DFT results

With r2SCAN+rVV10, we obtain for MgWO3(TeO3) in R3 a main component Vzz of the EFG tensor at Mg of 0.27 ×10²¹ V/m², a ηQ(Mg) of 0.00, a magnitude of the Mg quadrupole coupling constant of 1.29 MHz, a maximum magnesium nuclear quadrupole resonance (NQR) frequency of 0.387 MHz, a main component Vzz of the EFG tensor at W of 28.4 ×10²¹ V/m² and a ηQ(W) of 0.00.
Calculations on GaSnGe2 in I-42d with DFT-r2SCAN yield a main component Vzz of the EFG tensor at Ga of -0.68 ×10²¹ V/m², a ηQ(Ga) of 0.00, a magnitude of the Ga quadrupole coupling constant of 2.82 MHz, a maximum gallium nuclear quadrupole resonance (NQR) frequency of 1.41 MHz, a main component Vzz of the EFG tensor at Sn of 0.76 ×10²¹ V/m² and a ηQ(Sn) of 0.00.
Calculations on MgGa2SnN4 in I-42m with DFT-r2SCAN yield a main component Vzz of the EFG tensor at Mg of -0.53 ×10²¹ V/m², a ηQ(Mg) of 0.00, a magnitude of the Mg quadrupole coupling constant of 2.56 MHz, a maximum magnesium nuclear quadrupole resonance (NQR) frequency of 0.767 MHz, a main component Vzz of the EFG tensor at Ga of 1.88 ×10²¹ V/m² and a ηQ(Ga) of 0.00.
With DFT-r2SCAN, we obtain for Sc3RhIn3Si2 in P-62m a main component Vzz of the EFG tensor at Sc of 1.09 ×10²¹ V/m², a ηQ(Sc) of 0.93, a magnitude of the Sc quadrupole coupling constant of 5.77 MHz, a maximum scandium nuclear quadrupole resonance (NQR) frequency of 1.12 MHz, a main component Vzz of the EFG tensor at Rh of 2.98 ×10²¹ V/m² and a ηQ(Rh) of 0.00.
Calculations on BaYNiS3 in Cmcm with DFT-r2SCAN yield a main component Vzz of the EFG tensor at Ni of 11.8 ×10²¹ V/m², a ηQ(Ni) of 0.36, a magnitude of the Ni quadrupole coupling constant of 46.4 MHz and a maximum nickel nuclear quadrupole resonance (NQR) frequency of 23.7 MHz.
Calculations on C10H14Cl2MnN2O2 in P-1 with r2SCAN+rVV10 yield a main component Vzz of the EFG tensor at Cl of 5.12 ×10²¹ V/m², a ηQ(Cl) of 0.74, a magnitude of the Cl quadrupole coupling constant of 10.1 MHz and a maximum chlorine nuclear quadrupole resonance (NQR) frequency of 5.50 MHz.
With DFT-r2SCAN, we obtain for KCo2Cr3S8 in C2/m a main component Vzz of the EFG tensor at K of -2.74 ×10²¹ V/m², a ηQ(K) of 0.54, a magnitude of the K quadrupole coupling constant of 4.00 MHz, a maximum potassium nuclear quadrupole resonance (NQR) frequency of 2.09 MHz, a main component Vzz of the EFG tensor at Co of -1.98 ×10²¹ V/m² and a ηQ(Co) of 0.41.
With DFT-r2SCAN, we obtain for Mg4RhAu2 in R-3m a main component Vzz of the EFG tensor at Rh of -1.66 ×10²¹ V/m² and a ηQ(Rh) of 0.00.
With DFT-r2SCAN, we obtain for Rb2CaSi4O10 in P-1 a main component Vzz of the EFG tensor at Ca of -2.42 ×10²¹ V/m², a ηQ(Ca) of 0.83, a magnitude of the Ca quadrupole coupling constant of 2.39 MHz and a maximum calcium nuclear quadrupole resonance (NQR) frequency of 0.473 MHz.
Calculations on AgAu7In2Bi2 in C2/m with DFT-r2SCAN yield a main component Vzz of the EFG tensor at In of -15.5 ×10²¹ V/m², a ηQ(In) of 0.18, a magnitude of the In quadrupole coupling constant of 290 MHz, a maximum indium nuclear quadrupole resonance (NQR) frequency of 48.2 MHz, a main component Vzz of the EFG tensor at Bi of -19.9 ×10²¹ V/m² and a ηQ(Bi) of 0.36.
Calculations on Y2Ni2Al in C2/c with DFT-r2SCAN yield a main component Vzz of the EFG tensor at Y of 5.60 ×10²¹ V/m², a ηQ(Y) of 0.49, a main component Vzz of the EFG tensor at Ni of 4.13 ×10²¹ V/m², a ηQ(Ni) of 0.25, a magnitude of the Ni quadrupole coupling constant of 16.2 MHz and a maximum nickel nuclear quadrupole resonance (NQR) frequency of 8.18 MHz.
Calculations on Li2TeO3 in P-1 with r2SCAN+rVV10 yield a main component Vzz of the EFG tensor at Te of -44.5 ×10²¹ V/m² and a ηQ(Te) of 0.03.